DFT results

## NbRuSb half-Heusler, -2.4% biaxial strain in the (001) plane
r2SCAN meta-GGA results
strain energy E_s: 21.54 meV per atom
average in-plane stress (σ_xx + σ_yy)/2 (tensile > 0): -7.324 GPa

## ZnInAsTe (space group R3m)
Boltzmann equation in r2SCAN results
wave-like tunneling fraction of the lattice thermal conductivity at 300 K from the Boltzmann transport equation with r2SCAN: 0.57 %
κ_L anisotropy (max/min) at 300 K from the r²SCAN phonon BTE: 1.24
worst-direction phonon thermal conductivity k_ph at 300 K (Boltzmann transport, r2SCAN): 10.14 W/(m·K)
mean relative phonon linewidth at 300 K (BTE, r2SCAN): 1.53 %
avg. lattice thermal conductivity (LTC) at 300 K with the r2SCAN meta-GGA: 11.77 W/(m·K)

## Dy3CuGeSe7 (space group P63), N on Se's site, site 6c at 0.09 0.57 0.75
r2SCAN with HSE06 band edges results
remark: further charges may be stable; 4f levels left out
(0/-1) charge transition level above the VBM: 0.28 eV
(0/-1) charge transition level below the CBM: 1.76 eV

## ordered Hg0.25Cd0.75Cl2 (space group R-3m), oxygen substituting for chlorine, site 18h at 0.16 0.84 0.58
r2SCAN+rVV10 with HSE06 band edges results
(+2/+1) charge transition level above the VBM: 0.05 eV
(+2/+1) charge transition level below the CBM: 3.73 eV
(0/-1) charge transition level above the VBM: 1.66 eV
(0/-1) charge transition level below the CBM: 2.12 eV

## GaO (space group Imm2), +1% uniaxial strain along [010], other dimensions held
r2SCAN meta-GGA results
wavenumber of the lowest-lying optical phonon at the Brillouin zone centre (negative if imaginary): 135.6 cm^-1
direction-averaged optical dielectric constant: 4.123
mean long-wavelength refractive index: 2.030

## ordered Ga0.5Al0.5N (space group Pmc21)
r2SCAN meta-GGA results
largest linear electro-optic coefficient: 1.27 pm/V
(n³r)_max: 13.5 pm/V
maximum n³r/ε with ε along the applied field: 1.39 pm/V

## barium cerium uranium arsenide Ba2CeUAs4 (space group P2/m)
r2SCAN+rVV10 results
minimum uranium–arsenic bond distance d_min: 2.89 Å
minimum cerium–arsenic bond distance d_min: 2.98 Å
minimum barium–arsenic bond distance d_min: 3.29 Å

## a-Si0.82Na0.12Ca0.06O1.76
r2SCAN+rVV10 results
remark: a learned potential made the glass
density: 2.36 g/cm3